First-principles data

Ba₂AuAl₃ in Fmmm, #69 by r2SCAN -> spectral extent of optical hyperbolicity 0.00 eV, ⟨ε2^inter⟩ (800–2500 nm) 25
MgTa₆C₃S₆ in C2/m, #12 by r2SCAN -> spectral extent of optical hyperbolicity 1.28 eV, ⟨ε2^inter⟩ (800–2500 nm) 8.7
La₂Ni₃PtSn₄ in P4̄m2, #115 by r2SCAN -> spectral extent of optical hyperbolicity 0.00 eV, ⟨ε2^inter⟩ (800–2500 nm) 26
HfNi₅Ge in P4/mmm, #123 by r2SCAN -> spectral extent of optical hyperbolicity 0.00 eV, ⟨ε2^inter⟩ (800–2500 nm) 30
LiMg₃Zn in Cmcm, #63 by r2SCAN -> spectral extent of optical hyperbolicity 0.00 eV, ⟨ε2^inter⟩ (800–2500 nm) 35
Mg₂Pd₃Ga₂ in C2/m, #12 by r2SCAN -> spectral extent of optical hyperbolicity 0.00 eV, ⟨ε2^inter⟩ (800–2500 nm) 25
MgGa₆Al₅ in C2/m, #12 by r2SCAN -> spectral extent of optical hyperbolicity 0.00 eV, ⟨ε2^inter⟩ (800–2500 nm) 90
Y₂IrZn in Amm2, #38 by r2SCAN -> spectral extent of optical hyperbolicity 0.00 eV, ⟨ε2^inter⟩ (800–2500 nm) 46
Ca₂Cu₂Al in C2/c, #15 by r2SCAN -> spectral extent of optical hyperbolicity 0.00 eV, ⟨ε2^inter⟩ (800–2500 nm) 42
LaPtIn₂ in Cmcm, #63 by r2SCAN -> spectral extent of optical hyperbolicity 0.00 eV, ⟨ε2^inter⟩ (800–2500 nm) 26
SrPtAuIn₂ in P4/nmm, #129 by r2SCAN -> spectral extent of optical hyperbolicity 0.00 eV, ⟨ε2^inter⟩ (800–2500 nm) 39
Mo2Ni in I4/mmm by r2SCAN -> spectral extent of optical hyperbolicity 0.00 eV, ⟨ε2^inter⟩ (800–2500 nm) 55
Sc3MgZr4 in P-1 by r2SCAN -> spectral extent of optical hyperbolicity 0.00 eV, ⟨ε2^inter⟩ (800–2500 nm) 47
YbCuAl in P-62m by r2SCAN -> spectral extent of optical hyperbolicity 0.00 eV, ⟨ε2^inter⟩ (800–2500 nm) 46
La₂Ga₃Sn₃ in Pmmm, #47 by r2SCAN -> spectral extent of optical hyperbolicity 0.00 eV, ⟨ε2^inter⟩ (800–2500 nm) 51
Mg₂ZnGa₃ in Fmmm, #69 by r2SCAN -> spectral extent of optical hyperbolicity 0.14 eV, ⟨ε2^inter⟩ (800–2500 nm) 23
CaZn₁₁Ga in C2/m, #12 by r2SCAN -> spectral extent of optical hyperbolicity 0.00 eV, ⟨ε2^inter⟩ (800–2500 nm) 71
SrAu₂ZnIn in I4̄m2, #119 by r2SCAN -> spectral extent of optical hyperbolicity 0.00 eV, ⟨ε2^inter⟩ (800–2500 nm) 29
Sr₂Zn₃In₄Al in P4̄m2, #115 by r2SCAN -> spectral extent of optical hyperbolicity 0.00 eV, ⟨ε2^inter⟩ (800–2500 nm) 19
Zn₂Ga₅ in C2/c, #15 by r2SCAN -> spectral extent of optical hyperbolicity 0.00 eV, ⟨ε2^inter⟩ (800–2500 nm) 67
FeNi in C2/m, #12 by r2SCAN -> spectral extent of optical hyperbolicity 0.00 eV, ⟨ε2^inter⟩ (800–2500 nm) 24
SrNi₃In₂ in P6/mmm, #191 by r2SCAN -> spectral extent of optical hyperbolicity 0.00 eV, ⟨ε2^inter⟩ (800–2500 nm) 37
SrPdZn in P6̄m2, #187 by r2SCAN -> spectral extent of optical hyperbolicity 0.00 eV, ⟨ε2^inter⟩ (800–2500 nm) 18
Mg₆Rh₅Bi in Immm, #71 by r2SCAN -> spectral extent of optical hyperbolicity 0.00 eV, ⟨ε2^inter⟩ (800–2500 nm) 44
Ti2Ag in I4/mmm by r2SCAN -> spectral extent of optical hyperbolicity 0.00 eV, ⟨ε2^inter⟩ (800–2500 nm) 33
La₂Ag₅Al₅ in Pmmm, #47 by r2SCAN -> spectral extent of optical hyperbolicity 0.00 eV, ⟨ε2^inter⟩ (800–2500 nm) 20
ScNi2In2 in P4/nmm by r2SCAN -> spectral extent of optical hyperbolicity 0.00 eV, ⟨ε2^inter⟩ (800–2500 nm) 42
YAuAl₄ in Cmcm, #63 by r2SCAN -> spectral extent of optical hyperbolicity 0.00 eV, ⟨ε2^inter⟩ (800–2500 nm) 48
PtHg in P4/mmm by r2SCAN -> spectral extent of optical hyperbolicity 0.00 eV, ⟨ε2^inter⟩ (800–2500 nm) 12
Sc₅S₂ in C2/c, #15 by r2SCAN -> spectral extent of optical hyperbolicity 0.00 eV, ⟨ε2^inter⟩ (800–2500 nm) 31
RhPd₂Sb₆ in P3̄1m, #162 by r2SCAN -> spectral extent of optical hyperbolicity 0.00 eV, ⟨ε2^inter⟩ (800–2500 nm) 36
Au3Bi5Sb in P31m by r2SCAN+rVV10 -> spectral extent of optical hyperbolicity 0.00 eV, ⟨ε2^inter⟩ (800–2500 nm) 68